compound; symmetry; system; functional; remark; result; lab value
Cu3MgV4O14; P1; -; harmonic phonons (r2SCAN+U, with PBEsol+U's Born charges); -; "vibrational contribution to the entropy at T = 298 K from r2SCAN with a Hubbard U correction 442 J/(mol K); r2SCAN+U harmonic constant-volume heat capacity at 298 K 400 J/(mol K); lowest phonon frequency at cell-doubling wave vectors (r2SCAN+U, negative if imaginary) 47 cm⁻¹; ratio of upper to lower edge of the lowest phonon band gap (r2SCAN+U, 1 if no gap) 1.02; highest Γ-point phonon frequency without LO-TO splitting (r2SCAN+U) 992 cm⁻¹; lowest phonon frequency ω_min in r2SCAN+U (negative if imaginary, otherwise set to 0) 0 cm⁻¹"; -
tetragonal CaCu₂O₄; I4₁/a; -; r2SCAN, harmonic, at constant volume; -; harmonic vibrational heat capacity at 298 K calculated with r2SCAN 130.9 J/(mol K); -
monoclinic ordered Zr₀.₈Ti₀.₂O; C2/m; -; PBEsol+DMFT; -; Sommerfeld coefficient γ 1.760 mJ/(mol K²); -
triclinic Ni₂CuZn₉; P1̄; -; r²SCAN; -; "energy above hull (E_hull) 76 meV per atom; cohesion energy 2.31 eV per atom; DOS at the Fermi level 0.24 per eV per atom; Sommerfeld constant without mass enhancement 6.8 mJ/(mol K²); density 8.26 g/cc"; -
tetragonal LaBiPuO₂; I4mm; -; r²SCAN; -; "energy above hull (E_hull) 7 meV per atom; cohesion energy 5.78 eV per atom; DOS at the Fermi level 0.25 per eV per atom; Sommerfeld constant without mass enhancement 2.95 mJ/(mol K²); density 9.26 g/cc; DFT+SOC formation energy -2.760 eV per atom"; -
monoclinic V₅Al₂H₂; C2/m; -; r²SCAN; -; "cohesion energy 4.16 eV per atom; DOS at the Fermi level 0.54 per eV per atom; Sommerfeld constant without mass enhancement 11.52 mJ/(mol K²); density 4.96 g/cc"; -
monoclinic Fe₄CoSe₈; C2/m; -; PBEsol+DMFT; -; Sommerfeld coefficient γ 120.05 mJ/(mol K²); -
purple gold (AuAl₂); -; -; PBEsol with spin–orbit coupling; -; "Eliashberg coupling constant λ 0.33; partial λ of the lowest three phonon branches relative to λ_tot 41 %; superconducting critical temperature T_c 0.00 K; T_c (anisotropic) 0.00 K; phonon-enhanced Sommerfeld coefficient 2.9 mJ/(K² mol of formula units); spin-summed density of states at the Fermi energy 0.31 per eV per atom"; superconducting temperature 0.15988 K (R-SQUID noise thermometer), Sommerfeld coefficient 3.03 mJ/(mol K²) (CaF2 type, low-temperature calorimetry)
amorphous In37Sn36Zn27 oxide; -; -; r2SCAN+rVV10; a learned potential made the glass; "vibrational entropy at 300 K 2.59 k_B per atom; vibrational zero-point energy 62.9 meV per atom"; -
amorphous Ge40Te37S23; -; -; r2SCAN+rVV10; a learned potential made the glass; "vibrational entropy at 300 K 4.88 k_B per atom; vibrational zero-point energy 27.7 meV per atom"; -
monoclinic Sr₂NdRuO₆; Pc; -; PET-OMat corrected by r2SCAN, by thermodynamic integration; -; "heat of fusion by a potential corrected by DFT 126 kJ/mol; ΔV/V on melting (DFT-corrected MLIP) 13.0 %; melting point 1602 K"; -
orthorhombic Ca₄NiCo₃; Pmm2; -; PBEsol+DMFT; -; Sommerfeld coefficient γ 78.184 mJ/(mol K²); -
rhombohedral SrRuCuZn; R3m; -; PBEsol+DMFT; -; Sommerfeld coefficient γ 4.604 mJ/(mol K²); -
rhombohedral LaSc₂Co₉; R3̄m; -; r²SCAN; -; "energy above hull (E_hull) 40 meV per atom; cohesion energy 4.65 eV per atom; DOS at the Fermi level 0.99 per eV per atom; Sommerfeld constant without mass enhancement 27.8 mJ/(mol K²); density 7.47 g/cc"; -
FeN; F-43m; -; r2SCAN, quasi-harmonic to first order, at constant pressure, with the electrons' part, if any; -; C_p(300 K) from r2SCAN 37.8 J/(mol K); -
tetragonal PbY₅Te₄; I4/m; -; r2SCAN+rVV10; -; "energy above hull (E_hull) 7 meV per atom; cohesion energy 4.93 eV per atom; DOS at the Fermi level 0.43 per eV per atom; Sommerfeld constant without mass enhancement 10.2 mJ/(mol K²); density 6.57 g/cc; DFT+SOC formation energy -1.444 eV per atom"; -
tetragonal Sr₂Cu₇O₉; P4₂/mmc; element: Sr; HSE06, harmonic; -; "upper edge divided by lower edge of the lowest-frequency gap in the HSE06 phonon spectrum (set to 1 without a gap) 1; HSE06 zero-point energy 58.2 meV per atom; S_vib (298 K, HSE06) 373 J/(mol K); centroid of the Sr partial vibrational density of states (VDOS) in HSE06 175 cm⁻¹; ⟨F⟩_Sr (HSE06) 181 N/m; HSE06 rms displacement of Sr along one axis at 0 K 0.0356 Å"; -
YMg2Cu9; P63/mmc; -; r²SCAN; -; "heat capacity C_v at 50 K 79 J/(mol K); heat capacity C_v at 100 K 190 J/(mol K); heat capacity C_v at 200 K 264 J/(mol K); heat capacity C_v at 298 K 282 J/(mol K); heat capacity C_v at 600 K 295 J/(mol K); heat capacity C_v at 1000 K 298 J/(mol K)"; -
orthorhombic Ba₂(CO₃)F₂; Pbcn; -; r²SCAN; -; "heat capacity C_v at 50 K 43.2 J/(mol K); heat capacity C_v at 100 K 95.2 J/(mol K); heat capacity C_v at 200 K 135.2 J/(mol K); heat capacity C_v at 298 K 152.0 J/(mol K); heat capacity C_v at 600 K 178.4 J/(mol K); heat capacity C_v at 1000 K 190.4 J/(mol K)"; -
rhombohedral La₆RuIr₂Pt; R3; -; r²SCAN; -; "energy above hull (E_hull) 46 meV per atom; cohesion energy 5.67 eV per atom; DOS at the Fermi level 0.45 per eV per atom; Sommerfeld constant without mass enhancement 10.6 mJ/(mol K²); density 8.36 g/cc; DFT+SOC formation energy -0.657 eV per atom"; -
cubic LaYMg₂; Fm3̄m; -; r²SCAN; -; "energy above hull (E_hull) 3 meV per atom; cohesion energy 2.98 eV per atom; DOS at the Fermi level 1.16 per eV per atom; Sommerfeld constant without mass enhancement 10.88 mJ/(mol K²); density 3.88 g/cc"; -
Ir₃Rh; -; (111)-oriented film, ≈9 Å thick, Rh → Zr substitution at the outermost Rh sites; PBEsol+DMFT; -; Sommerfeld coefficient γ 6.844 mJ/(mol K²); -
NiPtGe2; Pmc21; -; r²SCAN; -; "energy above hull (E_hull) 9 meV per atom; cohesion energy 4.89 eV per atom; DOS at the Fermi level 0.27 per eV per atom; Sommerfeld constant without mass enhancement 2.56 mJ/(mol K²); density 11.15 g/cc; DFT+SOC formation energy -0.352 eV per atom"; -
HfZrCo; Ima2; -; r²SCAN; -; "energy above hull (E_hull) 90 meV per atom; cohesion energy 5.78 eV per atom; DOS at the Fermi level 0.76 per eV per atom; Sommerfeld constant without mass enhancement 5.37 mJ/(mol K²); density 9.95 g/cc; DFT+SOC formation energy -0.191 eV per atom"; -